Q: What does r2SCAN+rVV10 with HSE06 band edges give for Ag(111) on HfO2(001) (baddeleyite structure)?
A: The electron barrier is 1.62 eV.

Q: What does r2SCAN+rVV10 with HSE06 band edges give for Zn (10-10)/ML MoSe2 (remark: this method failed a lab check: a barrier's change between two contacts, against spectra)?
A: The electron barrier is 0.713 eV and the hole barrier is 1.092 eV.

Q: What does r2SCAN+rVV10 with HSE06 band edges give for Rh (110) [Fm-3m] on top of ZnAs2 (100) [P2_1/c] (remark: this method failed a lab check: a barrier's change between two metals on one substrate)?
A: The electron barrier is 0.46 eV and the hole barrier is 0.42 eV.

Task: estimate the r2SCAN+rVV10 with HSE06 band edges result for CuAl (001) [C2/m] on top of PtAs2 (100) [Pa-3] (remark: this method failed a lab check: a barrier's change between two metals on one substrate).
Answer: electron barrier 0.24 eV